HSE06 hybrid DFT run on rock-salt yttrium mononitride in Fm-3m finished: cell volume (8 atoms) = 116.4 Å³
DFT (PBEsol) run on ZnCd4S4Te in R3m finished: cell volume (hexagonal axes) = 757.3 Å³, number of formula units Z = 3
SOGGA11 run on SnC in P42/mnm finished: cell volume (Z = 4) = 133.6 Å³
r2SCAN+rVV10 run on Ni3MnGe2 in P6_3/mmc finished: cell volume (12 atoms) = 146.8 Å³
DFT (PBE) run on VTa4Si3 in I4/mcm finished: cell volume (32 atoms) = 493.4 Å³
DFT (PBEsol) run on Ga5NAs2Sb2 in R3m finished: cell volume (hexagonal axes, Z = 3) = 678.5 Å³, volume per atom = 22.62 Å³
r2SCAN meta-GGA run on Ta3CrS6 in P6_322 finished: cell volume = 351.4 Å³, number of atoms in the cell = 20
r2SCAN meta-GGA run on GaAsO4 in Cmmm finished: cell volume = 114.8 Å³, number of atoms in the cell = 12
r2SCAN meta-GGA run on TbYbS3 in Cmcm finished: cell volume = 447.0 Å³, number of formula units Z = 4
r2SCAN+rVV10 run on La8GeAs5 in I-4 finished: cell volume = 780.9 Å³, number of formula units Z = 2
r2SCAN meta-GGA run on Pd2KCs2 in R-3 finished: cell volume (hexagonal axes) = 1800 Å³, number of formula units Z = 9
PET-MAD-S 1.6 (machine-learned potential) run on MgZnH3F in Cm finished: cell volume (24 atoms) = 237.3 Å³, volume per atom = 9.888 Å³